Computed values

| compound | symmetry | method | bulk modulus [GPa] | lab value |
|---|---|---|---|---|
| AgGaCr₄Se₈ | F-43m, cubic | DFT-r2SCAN | 74 | - |
| Zr₄FeIr | I422, tetragonal | DFT-r2SCAN | 126 | - |
| IrBr3 | C2/m | r2SCAN+rVV10 | 27 | - |
| quadruple perovskite SrCu₃Fe₄O₁₂ | - | r2SCAN+U | 198 | - |
| Tl₂SrSb₄Si₄O₂₀ | Pc, monoclinic | r2SCAN+rVV10 | 83 | - |
| TiTaC | Imma, orthorhombic | DFT-r2SCAN | 196 | - |
| Lu₂MnCo₅B₂ | P4/mbm, tetragonal | DFT-r2SCAN | 157 | - |
| In6NPAs4 | Pm | MACE-MPA-0 (machine-learned potential) | 61 | - |
| CoNiCu₃ | R-3m, rhombohedral | DFT-r2SCAN | 185 | - |
| LaAl₂B₂₈ | P1, triclinic | DFT-r2SCAN | 195 | - |
| CoTiTe | F-43m, cubic | DFT (LDA) | 159 | - |
| FeRh₅Al₄ | P4/mmm, tetragonal | DFT-r2SCAN | 216 | - |
| TaNiB2 | I41/amd | DFT-r2SCAN | 308 | - |
| Nb3Ir5 | Amm2 | DFT-r2SCAN | 293 | - |
| SrB₄Se₇ | Pmn2₁, orthorhombic | DFT-r2SCAN | 55 | - |
| GaSbAs₂ | R-3m, rhombohedral | PET-MAD-S 1.6 (machine-learned potential) | 68 | - |
| CoIn₆Sn₂ | P-62m, hexagonal | DFT-r2SCAN | 51 | - |
| La₂Pt₂O₃N | Fmmm, orthorhombic | DFT-PBEsol | 161 | - |
| NiSb(PO₄)₂ | P2₁/m, monoclinic | r2SCAN+U | 56 | - |
| Y3S2 | R-3m | DFT-HSE06 | 76 | - |
| calcium thioaluminate | Fddd, orthorhombic | DFT-r2SCAN | 48 | - |
| Zr₃Ni₂In₃ | P-62m, hexagonal | DFT-r2SCAN | 120 | - |
| pyrite-type nickel disulfide | Pa-3, cubic | AM05 | 121 | bulk modulus 109 GPa (vaesite, isothermal, linear P-V fit to 4 GPa, static compression) |
| La₅Y₃P₈ | R-3m, rhombohedral | r2SCAN+rVV10 | 82 | - |
| Nb₂Mn₃Fe | C2, monoclinic | DFT-r2SCAN | 127 | - |
| Rh₂SbO₆ | P4₂/mnm, tetragonal | DFT-r2SCAN | 243 | - |
| tellurium trioxide | R-3c, rhombohedral | r2SCAN+rVV10 | 118 | - |
| Hf2TaB6 | P6/mmm | DFT-r2SCAN | 275 | - |
| LaPd | Pnma | DFT-r2SCAN | 72 | - |
| Ta₂Ir₂GaAs | I-42d, tetragonal | DFT-r2SCAN | 209 | - |
| Ba3PtAs4 | Immm | r2SCAN+rVV10 | 52 | - |
| Li₅Ni₃Mn₂O₁₀ | P1, triclinic | r2SCAN+U | 134 | - |